{"formula": "NaLa2RuO6", "sg": "P21/c", "case": "transition: Néel", "xc": "HSE06 fit to orders", "Weiss temperature θ from exchange constants fitted to HSE06 spin-configuration energies [K]": -23}